Calculated properties

Crystal & Space group & Case & Method & Remark & Result \\
\hline
Cs2Mg(H2P2O7)2·2H2O & P-1, no. 2 & electron transport & r2SCAN+SOC & - & Seebeck coefficient S at T = 600 K and doping concentration 1e+18 cm⁻³ -495 μV/K; Seebeck coefficient S at T = 600 K and doping concentration 1e+19 cm⁻³ -299 μV/K; Seebeck coefficient S at T = 600 K and doping concentration 1e+20 cm⁻³ -125 μV/K \\
SrAgScSe3 & P21/m, no. 11 & p-type conduction & HSE06+SOC & - & Seebeck coefficient S at T = 600 K and doping concentration 1e+18 cm⁻³ 560 μV/K; Seebeck coefficient S at T = 600 K and doping concentration 1e+19 cm⁻³ 364 μV/K; Seebeck coefficient S at T = 600 K and doping concentration 1e+20 cm⁻³ 181 μV/K; Seebeck coefficient S at T = 600 K and doping concentration 1e+21 cm⁻³ 51 μV/K \\
BaBi4O6Br2 & I4/mmm, no. 139 & electron transport & HSE06+SOC & - & Seebeck coefficient S at T = 600 K and doping concentration 1e+18 cm⁻³ -82 μV/K; Seebeck coefficient S at T = 600 K and doping concentration 1e+19 cm⁻³ -93 μV/K; Seebeck coefficient S at T = 600 K and doping concentration 1e+20 cm⁻³ -98 μV/K \\
MgSb2Te4 & R-3m, no. 166 & electron transport & HSE06+SOC & - & Seebeck coefficient S at T = 600 K and doping concentration 1e+18 cm⁻³ -452 μV/K; Seebeck coefficient S at T = 600 K and doping concentration 1e+19 cm⁻³ -286 μV/K; Seebeck coefficient S at T = 600 K and doping concentration 1e+20 cm⁻³ -186 μV/K; Seebeck coefficient S at T = 600 K and doping concentration 1e+21 cm⁻³ -97 μV/K \\
CaBi2Se4 & R-3m, no. 166 & p-type conduction & r2SCAN+SOC & The undoped crystal's own electrons and holes change the coefficient by 10 μV/K or more up to 10¹⁸ per cm³ at 600 K and up to 10¹⁹ at 900 K, and the second set's often at heavier doping and lower temperature too. Those values, of which some even have their sign reversed, hang on the gap, and on giving electrons and holes the same relaxation time. r2SCAN usually makes a gap too narrow. HSE06 gives these bands a gap of 0.58 eV & Seebeck coefficient S at T = 600 K and doping concentration 1e+18 cm⁻³ 285 μV/K; Seebeck coefficient S at T = 600 K and doping concentration 1e+19 cm⁻³ 307 μV/K; Seebeck coefficient S at T = 600 K and doping concentration 1e+20 cm⁻³ 140 μV/K \\
Cs2PdH4 & P42/mnm & electrons & HSE06+SOC & - & Seebeck coefficient S at T = 600 K and doping concentration 1e+18 cm⁻³ -670 μV/K; Seebeck coefficient S at T = 600 K and doping concentration 1e+19 cm⁻³ -473 μV/K; Seebeck coefficient S at T = 600 K and doping concentration 1e+20 cm⁻³ -280 μV/K; Seebeck coefficient S at T = 600 K and doping concentration 1e+21 cm⁻³ -119 μV/K \\
cubic double perovskite strontium zinc tungstate & - & electron transport & r2SCAN+SOC & - & Seebeck coefficient S at T = 600 K and doping concentration 1e+18 cm⁻³ -805 μV/K; Seebeck coefficient S at T = 600 K and doping concentration 1e+19 cm⁻³ -607 μV/K; Seebeck coefficient S at T = 600 K and doping concentration 1e+20 cm⁻³ -409 μV/K; Seebeck coefficient S at T = 600 K and doping concentration 1e+21 cm⁻³ -214 μV/K \\
HfIr3B4 & P63/m, no. 176 & p-type conduction & r2SCAN+SOC & The undoped crystal's own electrons and holes change the coefficient by 10 μV/K or more up to 10²¹ per cm³ at 300 K, up to 10²¹ at 600 K and up to 10²¹ at 900 K, and the second set's often at heavier doping and lower temperature too. Those values, of which some even have their sign reversed, hang on the overlap, and on giving electrons and holes the same relaxation time. r2SCAN can close a real gap. HSE06 gives these bands no gap & Seebeck coefficient S at T = 600 K and doping concentration 1e+18 cm⁻³ 2 μV/K; Seebeck coefficient S at T = 600 K and doping concentration 1e+19 cm⁻³ 1 μV/K; Seebeck coefficient S at T = 600 K and doping concentration 1e+20 cm⁻³ 1 μV/K; Seebeck coefficient S at T = 600 K and doping concentration 1e+21 cm⁻³ -8 μV/K \\